{"formula": "FeCo5", "sg": "P-62m, hexagonal", "xc": "r2SCAN", "unit-cell volume [Å³]": 65.16, "number of atoms in the cell": 6, "volume per atom [Å³]": 10.86}
{"formula": "Lu3GeS2", "sg": "P-3m1", "xc": "HSE06", "unit-cell volume [Å³]": 128.0, "number of atoms in the cell": 6}
{"formula": "InYScAl", "sg": "F-43m, cubic", "xc": "HISS", "unit cell volume (16 atoms) [Å³]": 364.9}
{"formula": "L12 ZrAl3", "xc": "PBEsol", "unit-cell volume [Å³]": 67.56, "number of atoms in the cell": 4, "volume per atom [Å³]": 16.89}
{"formula": "CuMnGaSeS2", "sg": "P1, triclinic", "xc": "PBEsol", "remark": "not the ground state", "cell volume (12 atoms) [Å³]": 240.5, "volume per atom [Å³]": 20.04}
{"formula": "CsLi3Ta4S12", "sg": "Im-3, cubic", "xc": "HSE06", "volume of the unit cell (40 atoms) [Å³]": 787.7}
{"formula": "CdHg5S5Se", "sg": "P3m1, trigonal", "xc": "vdW-DF3-opt2", "cell volume (12 atoms) [Å³]": 321.0}
{"formula": "Dy2Tl", "sg": "Pmmn, orthorhombic", "xc": "r2SCAN", "cell volume V (12 atoms) [Å³]": 333.2, "volume per atom [Å³]": 27.77}
{"formula": "MgVCo4Ga2", "sg": "P4/mmm, tetragonal", "xc": "r2SCAN", "unit cell volume (Z = 1) [Å³]": 94.82}
{"formula": "hexagonal close-packed Tm", "xc": "BEEF-vdW", "cell volume [Å³]": 60.42, "number of atoms in the cell": 2, "volume per atom [Å³]": 30.21}
{"formula": "TiTaMo2", "sg": "P4/mmm, tetragonal", "xc": "r2SCAN", "cell volume (4 atoms) [Å³]": 65.00}
{"formula": "SbAlPAs", "sg": "P3m1, trigonal", "xc": "PET-OMAD-S (machine-learned potential)", "cell volume [Å³]": 106.0, "number of atoms in the cell": 4}